DFT results

Crystal  Space group  Method  Result
VGdO3  Pnma  r2SCAN+U  mean Bader basin volume (Gd) 13.9 Å³; mean Bader basin volume (V) 7.8 Å³; mean Bader basin volume (O) 12.0 Å³
telluronevskite (Bi3TeSe2)  -  r2SCAN+rVV10  mean Bader basin volume (Bi) 28.9 Å³; mean Bader basin volume (Te) 39.0 Å³; mean Bader basin volume (Se) 32.2 Å³
C3H9Li2NO7S  P-1  r2SCAN+rVV10  mean Bader basin volume (Li) 3.0 Å³; mean Bader basin volume (C) 7.3 Å³; mean Bader basin volume (O) 16.9 Å³; mean Bader basin volume (N) 12.0 Å³; mean Bader basin volume (H) 4.1 Å³; mean Bader basin volume (S) 3.5 Å³
Sn3NiSr  I4mm  DFT-r2SCAN  mean Bader basin volume (Sr) 20.0 Å³; mean Bader basin volume (Ni) 17.8 Å³; mean Bader basin volume (Sn) 28.3 Å³